Calculated properties

* Co2Ag3Cu3 (Amm2): PBEsol+DMFT maximum dynamically screened moment of a d shell in the paramagnetic state 1.288 Bohr magnetons, largest instantaneous d-electron local moment 1.706 Bohr magnetons, quasi-particle mass in units of the bare band mass 3.626
* NiAlP, thin (110)-oriented layer, thickness ≈ 12 Å, indices referred to the ordered cell: PBEsol+DMFT maximum dynamically screened moment of a d shell in the paramagnetic state 0.028 Bohr magnetons, largest instantaneous d-electron local moment 0.955 Bohr magnetons, quasi-particle mass in units of the bare band mass 1.085